DFT results

With r²SCAN, we obtain for Y₈GeSe₄S₃ (space group R3̄m) an energy above hull of 4 meV/atom, a cohesive energy of 5.53 eV/atom, a states at Fermi level of 0.40 per eV per atom, an unenhanced Sommerfeld coefficient of 14.9 mJ/(mol K²) and a density of 5.37 g/cm³.
Calculations on PtRhMgSc (space group F4̄3m) with r²SCAN yield an energy above hull of 0.0 meV/atom, a cohesive energy of 5.22 eV/atom, a states at Fermi level of 0.42 per eV per atom, an unenhanced Sommerfeld coefficient of 3.96 mJ/(mol K²), a density of 9.53 g/cm³ and a formation energy with spin-orbit coupling of -0.997 eV/atom.
With r²SCAN+rVV10, we obtain for GaNi₃Te₂ (space group P6₃/mmc) an energy above hull of 0.0 meV/atom, a cohesive energy of 4.11 eV/atom, a states at Fermi level of 0.61 per eV per atom, an unenhanced Sommerfeld coefficient of 8.64 mJ/(mol K²), a density of 7.68 g/cm³ and a formation energy with spin-orbit coupling of -0.306 eV/atom.
With r²SCAN, we obtain for InCdMg₆ (space group P6̄m2) an energy above hull of 0.0 meV/atom, a cohesive energy of 1.81 eV/atom, a states at Fermi level of 0.34 per eV per atom, an unenhanced Sommerfeld coefficient of 6.48 mJ/(mol K²) and a density of 3.55 g/cm³.
With r²SCAN, we obtain for Ir₃CaSi₂ (space group P6/mmm) an energy above hull of 62 meV/atom, a cohesive energy of 6.31 eV/atom, a states at Fermi level of 0.32 per eV per atom, an unenhanced Sommerfeld coefficient of 4.56 mJ/(mol K²), a density of 11.44 g/cm³ and a formation energy with spin-orbit coupling of -0.825 eV/atom.
Calculations on AlZn₂Zr₃ (space group P4/mmm) with r²SCAN yield an energy above hull of 52 meV/atom, a cohesive energy of 4.29 eV/atom, a states at Fermi level of 0.66 per eV per atom, an unenhanced Sommerfeld coefficient of 9.30 mJ/(mol K²) and a density of 6.42 g/cm³.
With r²SCAN, we obtain for Ga₃Zn₈Ca₃ (space group Immm) an energy above hull of 59 meV/atom, a cohesive energy of 2.20 eV/atom, a states at Fermi level of 0.34 per eV per atom, an unenhanced Sommerfeld coefficient of 11.3 mJ/(mol K²) and a density of 5.49 g/cm³.
Calculations on Ga₈Co₄Sc (space group I4/mmm) with r²SCAN yield an energy above hull of 56 meV/atom, a cohesive energy of 3.78 eV/atom, a states at Fermi level of 0.59 per eV per atom, an unenhanced Sommerfeld coefficient of 17.9 mJ/(mol K²) and a density of 7.81 g/cm³.
Calculations on AuPt₂Zr₂ (space group P4/mbm) with r²SCAN yield an energy above hull of 81 meV/atom, a cohesive energy of 6.22 eV/atom, a states at Fermi level of 0.61 per eV per atom, an unenhanced Sommerfeld coefficient of 7.20 mJ/(mol K²), a density of 13.57 g/cm³ and a formation energy with spin-orbit coupling of -0.982 eV/atom.
Calculations on Ni₂Nb₃ (space group I4/mmm) with r²SCAN yield an energy above hull of 105 meV/atom, a cohesive energy of 5.81 eV/atom, a states at Fermi level of 0.85 per eV per atom, an unenhanced Sommerfeld coefficient of 10.05 mJ/(mol K²) and a density of 8.71 g/cm³.
Calculations on GaZn₂Zr (space group P4/mmm) with r²SCAN yield an energy above hull of 0.0 meV/atom, a cohesive energy of 3.34 eV/atom, a states at Fermi level of 0.29 per eV per atom, an unenhanced Sommerfeld coefficient of 2.72 mJ/(mol K²) and a density of 7.39 g/cm³.
With r²SCAN, we obtain for Au5Sb (space group C2/m) an energy above hull of 102 meV/atom, a cohesive energy of 3.19 eV/atom, a states at Fermi level of 0.36 per eV per atom, an unenhanced Sommerfeld coefficient of 5.16 mJ/(mol K²), a density of 16.33 g/cm³ and a formation energy with spin-orbit coupling of 0.099 eV/atom.
Calculations on Li4RhH6 (space group R-3c) with r²SCAN yield an energy above hull of 36 meV/atom, a cohesive energy of 2.78 eV/atom, a states at Fermi level of 0.19 per eV per atom, an unenhanced Sommerfeld coefficient of 5.0 mJ/(mol K²) and a density of 2.40 g/cm³.
With r²SCAN, we obtain for RhTiZr (space group Imma) an energy above hull of 0.0 meV/atom, a cohesive energy of 5.94 eV/atom, a states at Fermi level of 0.75 per eV per atom, an unenhanced Sommerfeld coefficient of 5.31 mJ/(mol K²) and a density of 7.68 g/cm³.
Calculations on Al₂CuPd₉ (space group P4/mmm) with r²SCAN yield an energy above hull of 63 meV/atom, a cohesive energy of 4.42 eV/atom, a states at Fermi level of 0.90 per eV per atom, an unenhanced Sommerfeld coefficient of 25.6 mJ/(mol K²) and a density of 10.34 g/cm³.
With r²SCAN, we obtain for AlCdAu₂Li₄ (space group P4̄m2) an energy above hull of 0.0 meV/atom, a cohesive energy of 2.71 eV/atom, a states at Fermi level of 0.30 per eV per atom, an unenhanced Sommerfeld coefficient of 5.60 mJ/(mol K²), a density of 7.40 g/cm³ and a formation energy with spin-orbit coupling of -0.494 eV/atom.